Simulation summary

Compound, Space group, Method, Result
Cr₄PdRu, F4̄3m, DFT (r2SCAN), first-neighbor distance r(Cr–Cr) 2.32 Å; first-neighbor distance r(Cr–Pd) 2.76 Å; first-neighbor distance r(Cr–Ru) 2.76 Å
LaNiPd, P6̄m2, DFT (r2SCAN), first-neighbor distance r(Ni–Pd) 2.46 Å; first-neighbor distance r(La–Ni) 3.17 Å
MgO₆Se₂Tl₂, R3̄m, DFT (r2SCAN), first-neighbor distance r(Se–O) 1.70 Å; first-neighbor distance r(Mg–O) 2.13 Å; first-neighbor distance r(Tl–O) 3.00 Å
Ga₂Pu, P6/mmm, DFT (r2SCAN), first-neighbor distance r(Ga–Ga) 2.61 Å; first-neighbor distance r(Pu–Ga) 3.13 Å
ZrRuGa, P-62m, DFT (r2SCAN), first-neighbor distance r(Ru–Ga) 2.50 Å; first-neighbor distance r(Zr–Ga) 2.75 Å
O₁₂PbPu₃Tl₄, Im3̄m, r2SCAN+U, first-neighbor distance r(Pu–O) 1.90 Å; first-neighbor distance r(Pb–O) 2.45 Å; first-neighbor distance r(Tl–O) 3.08 Å
Br₆Cs₂MgNi, R3̄m, r2SCAN+U+rVV10, first-neighbor distance r(Ni–Br) 2.58 Å; first-neighbor distance r(Mg–Br) 2.65 Å; first-neighbor distance r(Cs–Br) 3.75 Å
Pr12Pt7In, I4/mcm, DFT (r2SCAN), first-neighbor distance r(Pr–Pt) 2.85 Å; first-neighbor distance r(Pr–In) 3.41 Å
AgNaSe₃Zr, P2₁/m, DFT (r2SCAN), first-neighbor distance r(Ag–Se) 2.57 Å; first-neighbor distance r(Zr–Se) 2.67 Å; first-neighbor distance r(Na–Se) 3.06 Å
C10H7Br3N2O, P-1, r2SCAN+rVV10, first-neighbor distance r(C–H) 1.08 Å; first-neighbor distance r(O–N) 1.26 Å; first-neighbor distance r(C–N) 1.32 Å; first-neighbor distance r(C–C) 1.37 Å; first-neighbor distance r(C–Br) 1.89 Å
Au₄RhY₅, P4/mmm, DFT (r2SCAN), first-neighbor distance r(Y–Rh) 3.00 Å; first-neighbor distance r(Y–Au) 3.09 Å
RbCmTe₄, P4/nbm, r2SCAN+rVV10, first-neighbor distance r(Te–Te) 2.80 Å; nearest-neighbour distance d(Cm–Te) 3.24 Å; first-neighbor distance r(Rb–Te) 3.74 Å
Ga₂NV₃, P4₁32, DFT (r2SCAN), first-neighbor distance r(V–N) 2.05 Å; first-neighbor distance r(Ga–Ga) 2.43 Å
B₂MoNiW, Imm2, DFT (r2SCAN), first-neighbor distance r(B–B) 1.85 Å; first-neighbor distance r(Ni–B) 2.08 Å; first-neighbor distance r(Mo–B) 2.32 Å; first-neighbor distance r(W–B) 2.32 Å
Ni2IrSe4, Imma, DFT (r2SCAN), first-neighbor distance r(Ni–Se) 2.31 Å; first-neighbor distance r(Ir–Se) 2.47 Å
Cl₁₆Mn₃Sn₅, P1, r2SCAN+U+rVV10, first-neighbor distance r(Mn–Cl) 2.49 Å; first-neighbor distance r(Sn–Cl) 2.58 Å
C₂GaNb₄, Cmcm, DFT (r2SCAN), first-neighbor distance r(Nb–C) 2.17 Å; first-neighbor distance r(Nb–Ga) 2.59 Å
CsKHgS2, Cmme, r2SCAN+rVV10, first-neighbor distance r(Hg–S) 2.33 Å; first-neighbor distance r(K–S) 3.08 Å; first-neighbor distance r(Cs–S) 3.55 Å
AuHfZr₂, P4mm, DFT (r2SCAN), first-neighbor distance r(Hf–Au) 2.92 Å; first-neighbor distance r(Zr–Au) 3.03 Å; first-neighbor distance r(Hf–Zr) 3.12 Å
SrIn5Al, P4/mmm, DFT (r2SCAN), first-neighbor distance r(In–Al) 2.92 Å; first-neighbor distance r(In–In) 3.11 Å; first-neighbor distance r(Sr–In) 3.37 Å
CoPd₄Pt, C2/m, DFT (r2SCAN), first-neighbor distance r(Pd–Pd) 2.72 Å; first-neighbor distance r(Co–Pd) 2.73 Å; first-neighbor distance r(Pd–Pt) 2.73 Å
As₂MgNi₂, C2/m, DFT (r2SCAN), first-neighbor distance r(Ni–As) 2.32 Å; first-neighbor distance r(Mg–As) 2.86 Å
CdF₆K₃, P1̄, DFT (r2SCAN), first-neighbor distance r(Cd–F) 2.05 Å; first-neighbor distance r(K–F) 2.52 Å
B₈Cr₂ScY, Pmc2₁, DFT (r2SCAN), first-neighbor distance r(B–B) 1.71 Å; first-neighbor distance r(Cr–B) 2.24 Å; first-neighbor distance r(Sc–B) 2.55 Å; first-neighbor distance r(Y–B) 2.59 Å
Br₄Cs₂I₂Th, I4/mmm, r2SCAN+rVV10, first-neighbor distance r(Th–Br) 2.82 Å; first-neighbor distance r(Th–I) 3.07 Å; first-neighbor distance r(Cs–I) 4.01 Å
P₅Pu, P2₁/m, DFT (r2SCAN), first-neighbor distance r(P–P) 2.20 Å; first-neighbor distance r(Pu–P) 2.83 Å
Ru₂ScY₂, Immm, DFT (r2SCAN), first-neighbor distance r(Sc–Ru) 2.64 Å; first-neighbor distance r(Y–Ru) 3.01 Å
BaGa₆Ir₄, P6̄m2, DFT (r2SCAN), first-neighbor distance r(Ir–Ga) 2.55 Å; first-neighbor distance r(Ba–Ga) 3.23 Å
MoSSe₉Ta₄, R3m, r2SCAN+rVV10, first-neighbor distance r(Ta–S) 2.48 Å; first-neighbor distance r(Mo–Se) 2.55 Å; first-neighbor distance r(Ta–Se) 2.59 Å
As₂Bi₂Pd₇Zn, C2/m, DFT (r2SCAN), first-neighbor distance r(Pd–As) 2.46 Å; first-neighbor distance r(Pd–Pd) 2.74 Å; first-neighbor distance r(Pd–Zn) 2.74 Å; first-neighbor distance r(Pd–Bi) 2.82 Å
LaO₈PuY₂, Cmmm, DFT (r2SCAN), first-neighbor distance r(Pu–O) 2.00 Å; first-neighbor distance r(Y–O) 2.18 Å; first-neighbor distance r(La–O) 2.28 Å
Ba2TbNbO6, I4/m, DFT (r2SCAN), first-neighbor distance r(Nb–O) 2.00 Å; first-neighbor distance r(Tb–O) 2.26 Å; first-neighbor distance r(Ba–O) 2.82 Å